Simulation summary

formula & space group & functional & remark & computed excess of the optical onset over the energy gap [eV] & photon energy hν at the 10 per micron onset of direct absorption [eV] & optical absorption coefficient for vertical transitions at a wavelength of 589 nm [per μm] & theoretical maximum power conversion efficiency of a 0.5 μm thick solar cell from direct absorption [%] \\
\hline
monoclinic Tl$_{2}$ErYS$_{4}$ & No. 10 & r2SCAN+rVV10 shifted to the HSE06 gap & 4f levels left out & 1.39 & 3.74 & 0.00 & 1.1 \\
orthorhombic ordered CsSb$_{0.5}$As$_{0.5}$ & No. 44 & r2SCAN+rVV10 shifted to the HSE06 gap & - & 0.23 & 2.60 & 2.3 & 13.0 \\
tetragonal AgAuAl$_{2}$Te$_{4}$ & No. 121 & r2SCAN+rVV10 shifted to the HSE06 gap & - & 0.07 & 2.15 & 8.5 & 29.4 \\
RbKIn2O2 & #8 & r2SCAN shifted to the HSE06 gap & - & 0.76 & 2.39 & 1.3 & 12.5 \\